Simulation summary

MnNaCs2ClF5 [I4mm] was studied in HSE, where its calculated E_gap equals 3.63 eV. Within r²SCAN, KAsF6 [R-3m] is found to have a calculated E_gap of 6.36 eV. Li2ZnBr3Cl [Cm] was studied in HSE, where its calculated E_gap equals 5.10 eV. pyrochlore Re2Cd2O7 was studied in revPBE, where its calculated E_gap equals 0.00 eV. Experimentally, it has a band gap of 0 eV (pyrochlore, a metal, no gap). BGO (Bi4Ge3O12) (using the r²SCAN-relaxed structure) was studied in PBE0, where its calculated E_gap equals 5.67 eV. When it is measured, the band gap is 4.1 eV (eulytite, 298 K, approximate). Ni2AuSr2 [Immm] was studied in r²SCAN, where its calculated E_gap equals 0.00 eV. Within GGA-PBEsol, Ag2Nb [Immm] (lattice fixed to that of NbPt2) is found to have a calculated E_gap of 0.00 eV. layered perovskite ZnK2F4 was studied in HSE, where its calculated E_gap equals 6.73 eV. Hf3Sb2 [R-3m] was studied in HSE, where its calculated E_gap equals 0.00 eV. HgCdTe2 [Pbam] was studied in HSE06+D3, where its calculated E_gap equals 1.23 eV. Nd2C3N6 [R-3c] was studied in r²SCAN (remark: 4f levels left out), where its calculated E_gap equals 4.09 eV. Within optB86b-vdW, W4Sb2Se11 [R3] is found to have a calculated E_gap of 1.08 eV. Within r²SCAN+rVV10, Bi2Rb3Br3Cl6 [P321] is found to have a calculated E_gap of 3.28 eV. Ba2CaBi2CuF14 [C2/c] was studied in HSE, where its calculated E_gap equals 4.61 eV. Within HSE, Mg3CeCs2Cl12 [R-3m] is found to have a calculated E_gap of 2.25 eV. RhZr2B5 [R-3m] was studied in r²SCAN, where its calculated E_gap equals 0.00 eV. Within HSE, BaAu [R-3m] is found to have a calculated E_gap of 0.00 eV. C2H8MnN10 [P21] was studied in HSE, where its calculated E_gap equals 4.22 eV. Within HSE, Al2Mn3Si3O12 [Ia-3d] is found to have a calculated E_gap of 5.38 eV. Within HSE, Ti8CaSe16 [P-3m1] is found to have a calculated E_gap of 0.00 eV. Ni2Ca3O5 [Immm] was studied in GGA-PBEsol, where its calculated E_gap equals 0.00 eV. Ga4AgPdSc2 [Amm2] was studied in r²SCAN, where its calculated E_gap equals 0.00 eV. demicheleite-(Cl) (BiSCl) [Pnma] (after r2SCAN+rVV10 structural relaxation) was studied in QSGW, where its calculated E_gap equals 3.23 eV. When BiSCl (Pnma) is measured, the band gap is 1.89 eV (SbSI type). NbV3O20P4 [Pm] was studied in r²SCAN+U, where its calculated E_gap equals 2.07 eV.